Computed values

- Si3CSn2 (Imm2): PET-OMAD-S (machine-learned potential) volume of the unit cell 244.0 Å³, number of atoms in the cell 12, volume per atom 20.34 Å³
- Pt2MnLa (R-3m, rhombohedral): r2SCAN meta-GGA volume of the unit cell (hexagonal axes) 254.3 Å³, number of atoms in the cell 12
- AuCu3-type Pd3Y: LAK volume of the unit cell (4 atoms) 73.88 Å³
- AlRuMnTa (P4mm, tetragonal): r2SCAN meta-GGA volume of the unit cell 57.68 Å³, number of atoms in the cell 4
- Zn2TeS (Pmc21): r2SCAN meta-GGA volume of the unit cell 190.4 Å³, number of formula units Z 2
- LaK2IO6 (Fm-3m, cubic): r2SCAN meta-GGA volume of the unit cell 612.8 Å³, number of atoms in the cell 40, volume per atom 15.32 Å³
- L11 CuNi (R-3m, rhombohedral): DFT (PBEsol) volume of the unit cell (hexagonal axes) 64.63 Å³, number of formula units Z 3
- ordered LaSb0.8P0.2 (R-3m, rhombohedral): r²SCAN+rVV10 volume of the unit cell (hexagonal axes) 1996 Å³, number of atoms in the cell 60
- Zn4Au3Mg (C2/m, monoclinic): r2SCAN meta-GGA volume of the unit cell 251.7 Å³, number of formula units Z 2
- BeMn5Te6 (Cm, monoclinic): MACE-MPA-0 (machine-learned potential) (remark: not the ground state) volume of the unit cell (Z = 2) 749.0 Å³, volume per atom 31.21 Å³
- MoSnS4 (P-6m2, hexagonal): optB88-vdW volume of the unit cell 124.5 Å³, number of atoms in the cell 6, volume per atom 20.75 Å³
- AlMo (P4/nmm, tetragonal): DFT (PBEsol) volume of the unit cell (Z = 2) 60.16 Å³, volume per atom 15.04 Å³
- AlAu (Pm-3m, cubic): MS2 volume of the unit cell 31.82 Å³, number of formula units Z 1
- In3La (Pm-3m, cubic): DFT (PBEsol) volume of the unit cell (4 atoms) 105.1 Å³
- MoHf2Ge2 (P4/mbm, tetragonal): r2SCAN meta-GGA volume of the unit cell (10 atoms) 173.6 Å³
- demicheleite-(I) (BiSI): HSEsol volume of the unit cell (Z = 4) 364.0 Å³
- AlPbNaF6 (P-31c, trigonal): r2SCAN meta-GGA volume of the unit cell (18 atoms) 255.8 Å³
- K3P (P63/mmc): DFT (PBEsol) volume of the unit cell 274.3 Å³, number of formula units Z 2
- SnCo (C2/m, monoclinic): r²SCAN+rVV10 volume of the unit cell 254.3 Å³, number of atoms in the cell 16, volume per atom 15.89 Å³
- A-type Y2O3 (P-3m1, trigonal): PET-OMat-S+D3(BJ) (machine-learned potential) volume of the unit cell 67.29 Å³, number of formula units Z 1
- Sc2CF (I41/amd, tetragonal): r2SCAN meta-GGA volume of the unit cell 204.3 Å³, number of formula units Z 4
- trirutile WTaLiO6: r2SCAN meta-GGA volume of the unit cell 203.2 Å³, number of atoms in the cell 18, volume per atom 11.29 Å³
- Pt6PdCo5 (Cmmm, orthorhombic): r2SCAN meta-GGA volume of the unit cell (Z = 2) 330.2 Å³
- As4SiS8 (F-43m, cubic): r2SCAN meta-GGA volume of the unit cell (Z = 4) 1156 Å³
- WMoSe4 (R3m): HSE06+D3 volume of the unit cell (hexagonal axes, 18 atoms) 355.7 Å³, volume per atom 19.76 Å³
- BaLi5 (P6/mmm, hexagonal): DFT (PBEsol) volume of the unit cell 168.5 Å³, number of formula units Z 1
- Co2CaO4 (Cmcm, orthorhombic): r2SCAN meta-GGA volume of the unit cell (28 atoms) 264.0 Å³
- PdPtGe2 (Pmn21, orthorhombic): r2SCAN meta-GGA volume of the unit cell 130.3 Å³, number of formula units Z 2
- ordered Ge0.2Si0.8 (Imma, orthorhombic): DFT (PBE) volume of the unit cell 420.1 Å³, number of atoms in the cell 20
- ZnPtZr (Cmcm, orthorhombic): vdW-DF2 volume of the unit cell (Z = 4) 227.3 Å³
- GaInSb2 (P3m1, trigonal): WC volume of the unit cell 128.6 Å³, number of formula units Z 1
- SnHgLi2SSe3 (Cm, monoclinic): PET-OMAD-S (machine-learned potential) volume of the unit cell 396.1 Å³, number of atoms in the cell 16, volume per atom 24.76 Å³